Simulation summary

Sc6Si2PSe3 (C2/m) by r²SCAN (remark: metallic, and in good metals electrons carry most of the heat) → ratio of bulk modulus to shear modulus 1.50, longitudinal wave velocity 6.30 km/s, sound velocity v_T (shear mode) 3.75 km/s, average sound velocity 4.15 km/s, Debye temperature θ_D 453 K, minimum phonon thermal conductivity 1.0 W/m·K
BiCrSbO6 (P42nm) by r2SCAN+U → ratio of bulk modulus to shear modulus 2.18, longitudinal wave velocity 6.39 km/s, sound velocity v_T (shear mode) 3.41 km/s, average sound velocity 3.81 km/s, Debye temperature θ_D 493 K, minimum phonon thermal conductivity 1.4 W/m·K